Calculated properties

At the PBEsol+SOC level, Hf4BN3 (space group Pm-3m) shows a highest phonon energy ħω_max of 86 meV.

According to r2SCAN, Sr2NiCuSb2 (space group P-6m2) has a highest phonon energy ħω_max of 26 meV.

According to r2SCAN, MgAg2In (space group Fm-3m) has a highest phonon energy ħω_max of 27 meV.